BaMg2Zn6 (Immm) by DFT-r2SCAN => real part of the dielectric function at 633 nm -10, dielectric loss factor ε″ at 633 nm wavelength 19
CaPtCuGa2 (I-4m2) by DFT-r2SCAN => real part of the dielectric function at 633 nm -12, dielectric loss factor ε″ at 633 nm wavelength 8.7
Ca3CuAu (C2/m) by DFT-r2SCAN => real part of the dielectric function at 633 nm -10, dielectric loss factor ε″ at 633 nm wavelength 7.4
K4P3 (Cmcm) by r2SCAN+rVV10 => real part of the dielectric function at 633 nm 2.8, dielectric loss factor ε″ at 633 nm wavelength 2.2
Sc6BiAs2S3 (C2/m) by DFT-r2SCAN => real part of the dielectric function at 633 nm 5.2, dielectric loss factor ε″ at 633 nm wavelength 8.6
CuZr4S8 (F-43m) by DFT-r2SCAN => real part of the dielectric function at 633 nm 15, dielectric loss factor ε″ at 633 nm wavelength 6.9
GdPt4In (F-43m) by DFT-r2SCAN => real part of the dielectric function at 633 nm 8.3, dielectric loss factor ε″ at 633 nm wavelength 28
Ca6Mg23 (Fm-3m) by DFT-r2SCAN => real part of the dielectric function at 633 nm -19, dielectric loss factor ε″ at 633 nm wavelength 12
ScPd5Se (P4/mmm) by DFT-r2SCAN => real part of the dielectric function at 633 nm -1.5, dielectric loss factor ε″ at 633 nm wavelength 24
La2Rh2In3 (C2/m) by DFT-r2SCAN => real part of the dielectric function at 633 nm 4.5, dielectric loss factor ε″ at 633 nm wavelength 19
ScPd14Te (P4/mmm) by DFT-r2SCAN => real part of the dielectric function at 633 nm -8.6, dielectric loss factor ε″ at 633 nm wavelength 20
Y2PdGa7 (P4mm) by DFT-r2SCAN => real part of the dielectric function at 633 nm -5.6, dielectric loss factor ε″ at 633 nm wavelength 34